{"formula": "T′-phase lanthanum cuprate", "xc": "PET-OMat-S (machine-learned potential)", "volume of the unit cell (14 atoms) [Å³]": 203.9}
{"formula": "tetragonal RbNaMgSe2", "sg": "I-4m2, #119", "xc": "mBEEF", "volume of the unit cell (Z = 2) [Å³]": 293.5}
{"formula": "orthorhombic Pd2Al", "sg": "Pnma, #62", "xc": "PET-OMAD-S (machine-learned potential)", "cell volume V (Z = 4) [Å³]": 169.6}
{"formula": "orthorhombic PtSn4", "sg": "Ccce, #68", "xc": "r2SCAN", "unit cell volume (Z = 4) [Å³]": 479.0}
{"formula": "monoclinic C7H7N3O2", "sg": "Pc, #7", "xc": "r²SCAN+rVV10", "unit cell volume (38 atoms) [Å³]": 344.3}
{"formula": "rhombohedral K2Ni2C6O15", "sg": "R-3c, #167", "xc": "r²SCAN+U", "unit cell volume (hexagonal axes, Z = 6) [Å³]": 1803}
{"formula": "orthorhombic Ta5Pt", "sg": "Cmmm, #65", "xc": "PET-OMAD-S (machine-learned potential)", "conventional cell volume [Å³]": 205.2, "number of atoms in the cell": 12}
{"formula": "antiperovskite Mn4N", "sg": "Pm-3m", "xc": "mBEEF", "unit cell volume [Å³]": 62.48, "number of formula units Z": 1, "volume per atom [Å³]": 12.50}
{"formula": "ZnGa2SiN4", "sg": "Pmm2", "xc": "PET-OMAD-S (machine-learned potential)", "cell volume [Å³]": 87.26, "number of formula units Z": 1}
{"formula": "tetragonal ScAu2Zn", "sg": "P4/mmm, #123", "xc": "OFR2", "unit cell volume (4 atoms) [Å³]": 68.68, "volume per atom [Å³]": 17.17}
{"formula": "monoclinic ordered Sn0.5Ge0.5Se2", "sg": "C2/m, #12", "xc": "LDA", "volume of the unit cell [Å³]": 279.1, "number of atoms in the cell": 12}
{"formula": "PdAu5Zn6", "sg": "Immm", "xc": "r2SCAN", "unit-cell volume [Å³]": 367.7, "number of atoms in the cell": 24, "volume per atom [Å³]": 15.32}
{"formula": "monoclinic Ta2WTiC2", "sg": "Pm, #6", "xc": "PET-OMat-S (machine-learned potential)", "unit-cell volume [Å³]": 80.02, "number of formula units Z": 1, "volume per atom [Å³]": 13.34}
{"formula": "Mg3ZnO4", "sg": "P3m1", "xc": "PET-MAD-S 1.6 (machine-learned potential)", "conventional cell volume [Å³]": 94.79, "number of formula units Z": 1}
{"formula": "L12 Au3Ag", "sg": "Pm-3m", "xc": "LDA", "volume of the conventional unit cell (Z = 1) [Å³]": 66.44}
{"formula": "cubic FeRu", "sg": "Pm-3m, #221", "xc": "PBEsol", "conventional cell volume [Å³]": 24.94, "number of formula units Z": 1}